Crystal, Space group, System, Method, Remark, Result, observed
melt-quenched amorphous Ti-Ta-O (cation ratio Ti:Ta = 89:11), -, -, r²SCAN+rVV10, a learned potential made the glass, "constant-volume specific heat (harmonic approximation, 500 K) 0.700 J g⁻¹ K⁻¹; constant-volume specific heat (harmonic approximation, 600 K) 0.727 J g⁻¹ K⁻¹", -
Hf2Pd2InSb, "I-42d, no. 122", "(001) facet, top layer a half layer of Pd, then Hf2InSb", DFT-r2SCAN, -, surface energy γ 1.72 J m⁻², -
vertical PtSe2/SnS heterostructure of monolayers, -, -, r²SCAN+rVV10 with HSE06 band edges, -, conduction band step from SnS to PtSe2 -0.894 eV, -
CsRbGeO2S, "C2/m, no. 12", -, DFT-r2SCAN, -, electronic band gap at the r2SCAN level without SOC 3.43 eV, -
CaGa4O7, "C2/c, no. 15", -, DFT-r2SCAN, -, percent a-axis strain at 1% volumetric strain 0.43; percentage b-axis strain at 1% volumetric strain 0.30; percent change in lattice parameter c per 1% change in volume 0.30, -
ordered Hf0.75Zr0.25O2, "P-1, no. 2", "interstitial Hf (Hf_i), in the growth that favours it most", r²SCAN with HSE06 band edges, -, formation energy (E_F = E_g/2) 0.85 eV, -
Cu2MgSiTe4, #121, substitutional Ho on the Cu site, r²SCAN+rVV10 with HSE06 band edges, further charges may be stable; 4f levels left out, trap level E_t − E_v (2+/+) 0.69 eV; trap depth E_c − E_t (2+/+) 0.88 eV; trap level E_t − E_v (+/0) 0.87 eV; trap depth E_c − E_t (+/0) 0.69 eV, -
TiCrPt4, Pmmm, -, DFT-PBEsol, -, modulus of elasticity in shear 112 GPa; modulus of elasticity 291 GPa, -
BaPt2In2, "P4/nmm, no. 129", -, DFT-r2SCAN, -, hyperbolic bandwidth 0.00 eV; mean imaginary part of the interband dielectric function from 800 to 2500 nm 35, -
ordered FeSe1.5S0.5, "Pm, no. 6", -, DFT-r2SCAN, -, "largest squared electromechanical coupling factor for thickness-shear vibration 0.0 %; largest thin-film piezoelectric coefficient e_31,f 0.17 C/m2; max. energy harvesting FoM 0.13 GPa", -
Rb4K2OTe2, I4/mmm, -, DFT-r2SCAN, -, average volume per atom 36.5 Å3/atom, -
LaYIrO5, "P4/m, no. 83", -, "PET-OMat, harmonic, on a structure that the potential relaxed and DFT didn't", -, "lowest Γ-point optical phonon frequency from a machine-learned potential (negative if imaginary) 72 cm⁻¹; highest Γ-point phonon frequency without LO-TO splitting (machine-learning potential) 689 cm⁻¹; lowest vibrational wavenumber among modes that double the unit cell (machine-learned force field, negative when imaginary) 47 cm⁻¹; largest imaginary phonon frequency from a machine-learning potential (given as negative, 0 if none) 0 cm⁻¹; maximum phonon frequency (machine-learning potential) 690 cm⁻¹; average phonon frequency from a machine-learning interatomic potential 297 cm⁻¹", -
Bi4Cu4S9, "Pnma, no. 62", "O-on-S substitution (O_S), site 4c at 0.03 0.25 0.88", r²SCAN with HSE06 band edges, -, trap level E_t − E_v (0/2-) 1.40 eV; trap depth E_c − E_t (0/2-) 0.15 eV, -
Be2(BO3)(OH)·H2O, Cc, -, r²SCAN+rVV10, -, hole effective mass at 5° from [101] 5.0 m₀; effective mass of holes in the b direction 6.2 m₀; hole effective mass at 12° from [10−1] 43 m₀, -
Suzuki-type Li6MgBr8, -, free carriers (electrons), r²SCAN+SOC, -, Seebeck coefficient S at T = 600 K and doping concentration 1e+18 cm⁻³ -448 μV/K; Seebeck coefficient S at T = 600 K and doping concentration 1e+19 cm⁻³ -255 μV/K; Seebeck coefficient S at T = 600 K and doping concentration 1e+20 cm⁻³ -94 μV/K, -
Pb2Ti3O8, C2/m, -, G0W0 with spin-orbit coupling, -, calculated VBM–CBM gap 3.14 eV, -
Li2CuSb, F-43m, -, DFT-r2SCAN, -, bulk modulus B_0 57 GPa, -
Y3Pt2ZnIn3, "P-62m, no. 189", -, DFT-r2SCAN, -, hyperbolic bandwidth 0.00 eV; mean imaginary part of the interband dielectric function from 800 to 2500 nm 33, -
Ag2ScSn3Te6, C2/m, -, r²SCAN+rVV10, -, "plasma energy ħω_p 2.39 eV; Fermi-surface rms average of v_F 4.93 ×10⁵ m/s; product of resistivity and mean free path 47.6 ×10⁻¹⁶ Ω m²; smallest principal plasma frequency 2.32 eV; ω_p,max 2.42 eV; ρλ product along the best axis 43.7 ×10⁻¹⁶ Ω m²", -
Tb5SnTe5, "C2/m, no. 12", -, "r²SCAN+rVV10, harmonic", -, "ω_min at cell-doubling q-points (r2SCAN, negative if imaginary) 28 cm⁻¹; highest Γ-point phonon frequency without LO-TO splitting (r2SCAN) 159 cm⁻¹; min. optical phonon freq. at Γ (DFT-r2SCAN, neg. if imag.) 49 cm⁻¹; mean vibrational frequency from the r²SCAN functional 104 cm⁻¹; zero-point energy E_ZP from r2SCAN phonons 19.4 meV per atom; ratio of the frequencies just above and just below the lowest phonon gap in r2SCAN (1 for a gapless spectrum) 1", -
Sr2CaIn2Bi4, "C2/m, no. 12", -, r²SCAN+rVV10, -, In–Bi nearest-neighbor distance 2.94 Å; Ca–Bi nearest-neighbor distance 3.25 Å; Sr–Bi nearest-neighbor distance 3.53 Å, -
TiSn2O4, P42/mbc, In on Sn's site, r²SCAN with HSE06 band edges, -, "ZPL (e⁻ capture at q = 0) 1.11 eV; lattice reorganization energy λ (e⁻ capture, initial q = 0) 0.61 eV; average phonon energy ⟨ħω⟩ for electron trapping at a defect of charge 0 46 meV; Huang–Rhys factor (lower bound) for electron capture in the 0 charge state 13.3; classical ΔE_b for nonradiative electron capture at charge 0 0.10 eV; photoluminescence peak energy for radiative recombination of a conduction-band electron with the defect in charge state 0 0.50 eV", -
rhombohedral potassium iodate, -, -, DFT-r2SCAN, -, formation energy per atom -0.99 eV atom⁻¹, KIO3 (monoclinic): formation enthalpy = -121.5 kcal/mol (298 K)
chalcopyrite TlCuS2, -, "(101) facet, top layer a half layer of S, then Tl", DFT-r2SCAN, -, surface energy γ 0.42 J m⁻², -
CaRhBi2, P4/nmm, -, MACE-MPA-0 (machine-learned potential), -, frequency of the lowest Γ-point optical mode (negative values denote imaginary frequencies) 26.09 cm⁻¹, -
LiLuCu2As2, "P-3m1, no. 164", -, DFT-r2SCAN, -, "plasma energy ħω_p 1.46 eV; Fermi-surface rms average of v_F 5.50 ×10⁵ m/s; product of resistivity and mean free path 132 ×10⁻¹⁶ Ω m²; smallest principal plasma frequency 1.45 eV; ω_p,max 1.48 eV; ρλ product along the best axis 129 ×10⁻¹⁶ Ω m²", -
La3YTe6, "R3, no. 146", Br-on-Te substitution (Br_Te), the study of a defect in HSE06 (with r²SCAN+rVV10's lattice and size correction), -, ionisation energy of the Br donor (E_CBM − E_D) from HSE06 0.09 eV; deepest defect transition level measured from the nearer of the VBM and CBM (HSE06) 0.09 eV, -
Ir2InGa, P4/mmm, "(110) surface, 12.6 Å film", DFT-r2SCAN, -, surface energy γ 1.65 J m⁻², -
BaAl, "Pm-3m, no. 221", -, DFT (LDA), -, average volume per atom 32.5 Å3/atom, -
CaLaMnCrO6, "Pc, no. 7", -, r²SCAN+U and HSE06, signs depend on the cell's orientation, piezoelectric matrix element e11 (stress-charge form) 0.28 C/m2; piezoelectric matrix element e12 (stress-charge form) -0.12 C/m2; piezoelectric matrix element e13 (stress-charge form) -0.25 C/m2; piezoelectric matrix element e15 (stress-charge form) -0.05 C/m2; piezoelectric matrix element e24 (stress-charge form) 0.04 C/m2; piezoelectric matrix element e26 (stress-charge form) 0.00 C/m2, -
Pt5Al, "P4/mmm, no. 123", -, LAK, -, formation energy per atom -0.43 eV atom⁻¹, -
thallous molybdate, "C2, no. 5", -, DFT-r2SCAN, -, static dielectric constant 19.9, -